Calculated properties

Q: What does r2SCAN give for La2MgNi4Si3 (#115)?
A: The quadrupole coupling size (Mg) is 6.28 MHz and the highest NQR line (Mg) is 1.88 MHz.

Q: What does r²SCAN+rVV10 give for Cl8H2IRb (#2)?
A: The quadrupole coupling size (H) is 0.154 MHz, the highest NQR line (H) is 0.116 MHz, the field gradient Vzz (I) is -3.48 ×10²¹ V/m², the field gradient's asymmetry (I) is 0.62, the quadrupole coupling size (I) is 57.9 MHz and the highest NQR line (I) is 16.3 MHz.

Task: estimate the r2SCAN result for CrNi9Ge2 (P4/mmm).
Answer: quadrupole coupling size (Ge) 1.60 MHz and highest NQR line (Ge) 0.266 MHz

Task: estimate the r2SCAN result for LaCuAl (P-62m).
Answer: quadrupole coupling size (Al) 2.15 MHz and highest NQR line (Al) 0.619 MHz

Q: What does r²SCAN+U give for Ga2MnO8Te (#65)?
A: The quadrupole coupling size (Ga) is 29.9 MHz, the highest NQR line (Ga) is 15.2 MHz, the field gradient Vzz (Te) is 4.34 ×10²¹ V/m² and the field gradient's asymmetry (Te) is 0.29.

Q: What does r2SCAN give for TiNi2Al3 (P4/mmm)?
A: The quadrupole coupling size (Ni) is 4.16 MHz and the highest NQR line (Ni) is 2.08 MHz.

Task: estimate the r²SCAN+rVV10 result for zincalstibite (AlH12O12SbZn2).
Answer: quadrupole coupling size (Al) 1.23 MHz, highest NQR line (Al) 0.368 MHz, field gradient Vzz (Sb) -0.41 ×10²¹ V/m², field gradient's asymmetry (Sb) 0.00, quadrupole coupling size (Sb) 5.39 MHz and highest NQR line (Sb) 1.62 MHz

Task: estimate the r2SCAN result for Ba2(O2)F2 (C2/m).
Answer: quadrupole coupling size (O) 18.4 MHz, highest NQR line (O) 5.51 MHz, field gradient Vzz (F) 0.54 ×10²¹ V/m² and field gradient's asymmetry (F) 0.80

Task: estimate the r2SCAN result for Rb2Sr(CO3)2 (R-3m).
Answer: quadrupole coupling size (Sr) 2.02 MHz, highest NQR line (Sr) 0.337 MHz, field gradient Vzz (C) 3.10 ×10²¹ V/m², field gradient's asymmetry (C) 0.00, field gradient Vzz (O) 12.2 ×10²¹ V/m² and field gradient's asymmetry (O) 0.99

Task: estimate the r2SCAN result for Li2MnN2 (#164).
Answer: quadrupole coupling size (Mn) 1.76 MHz, highest NQR line (Mn) 0.527 MHz, field gradient Vzz (N) -0.44 ×10²¹ V/m², field gradient's asymmetry (N) 0.17, quadrupole coupling size (N) 0.219 MHz and highest NQR line (N) 0.173 MHz

Task: estimate the r2SCAN result for CaH8Mg2Ru (#164).
Answer: quadrupole coupling size (Mg) 3.20 MHz, highest NQR line (Mg) 0.960 MHz, field gradient Vzz (Ru) 0.93 ×10²¹ V/m², field gradient's asymmetry (Ru) 0.00, quadrupole coupling size (Ru) 10.4 MHz and highest NQR line (Ru) 3.11 MHz

Task: estimate the r2SCAN result for Li2P4Sr3Zn2 (#164).
Answer: quadrupole coupling size (Zn) 2.45 MHz and highest NQR line (Zn) 0.736 MHz

Q: What does r2SCAN give for Al3La2Mn (#194)?
A: The quadrupole coupling size (Mn) is 6.31 MHz, the highest NQR line (Mn) is 1.86 MHz, the field gradient Vzz (Al) is 1.59 ×10²¹ V/m², the field gradient's asymmetry (Al) is 0.99, the quadrupole coupling size (Al) is 5.65 MHz and the highest NQR line (Al) is 1.50 MHz.

Task: estimate the r²SCAN+U+rVV10 result for Rb3Cu2Br2Cl5 (I4/mmm).
Answer: quadrupole coupling size (Br) 210 MHz and highest NQR line (Br) 105 MHz

Q: What does r2SCAN give for Ca3HLiP2 (#62)?
A: The quadrupole coupling size (H) is 0.0033 MHz and the highest NQR line (H) is 0.0031 MHz.

Task: estimate the r²SCAN+U result for MoO6Sr2V (#10).
Answer: quadrupole coupling size (Mo) 0.529 MHz and highest NQR line (Mo) 0.147 MHz

Q: What does r2SCAN give for La2MnS6Zr (#14)?
A: The quadrupole coupling size (Mn) is 17.6 MHz, the highest NQR line (Mn) is 4.99 MHz, the field gradient Vzz (Zr) is 3.30 ×10²¹ V/m², the field gradient's asymmetry (Zr) is 0.39, the quadrupole coupling size (Zr) is 14.0 MHz and the highest NQR line (Zr) is 4.10 MHz.

Task: estimate the r2SCAN result for LaIrSbO (P4/nmm).
Answer: quadrupole coupling size (Sb) 137 MHz, highest NQR line (Sb) 41.0 MHz, field gradient Vzz (O) 0.65 ×10²¹ V/m², field gradient's asymmetry (O) 0.00, quadrupole coupling size (O) 0.404 MHz and highest NQR line (O) 0.121 MHz

Task: estimate the r2SCAN result for Hf2IrZn (P4/mmm).
Answer: quadrupole coupling size (Zn) 7.75 MHz and highest NQR line (Zn) 2.32 MHz

Q: What does r²SCAN+rVV10 give for GaI6Na2Tl3 (#12)?
A: The quadrupole coupling size (Ga) is 1.86 MHz and the highest NQR line (Ga) is 0.932 MHz.

Q: What does r2SCAN give for Rb2SrP4O12 (I-4)?
A: The quadrupole coupling size (Sr) is 8.11 MHz, the highest NQR line (Sr) is 1.35 MHz, the field gradient Vzz (P) is -8.24 ×10²¹ V/m² and the field gradient's asymmetry (P) is 0.59.

Q: What does r2SCAN give for PdPtSr4 (#123)?
A: The quadrupole coupling size (Pd) is 5.17 MHz and the highest NQR line (Pd) is 1.55 MHz.

Task: estimate the r²SCAN+rVV10 result for Cl2MoO2 (#25).
Answer: quadrupole coupling size (Cl) 23.5 MHz and highest NQR line (Cl) 11.9 MHz

Q: What does r2SCAN give for Cs2F12Mg3Sc (#166)?
A: The quadrupole coupling size (Mg) is 2.15 MHz, the highest NQR line (Mg) is 0.626 MHz, the field gradient Vzz (Sc) is 0.82 ×10²¹ V/m², the field gradient's asymmetry (Sc) is 0.00, the quadrupole coupling size (Sc) is 4.35 MHz and the highest NQR line (Sc) is 0.931 MHz.